Formula & Symmetry & Theory & Result \\
\hline
tetragonal La$_2$Ni$_4$Si$_3$Zn & P4mm, #99 & DFT-r2SCAN & bulk modulus B 111 GPa \\
orthorhombic Ac$_2$ClI$_2$N & Ibam, #72 & r2SCAN+rVV10 & EFG V$_{zz}$ (Ac) 17.7 ×10²¹ V/m²; Ac quadrupolar asymmetry parameter η$_Q$ 0.38; EFG V$_{zz}$ (N) -0.60 ×10²¹ V/m²; N quadrupolar asymmetry parameter η$_Q$ 0.06; absolute value of the nuclear quadrupole coupling constant of nitrogen 0.295 MHz; highest-frequency N NQR line 0.225 MHz \\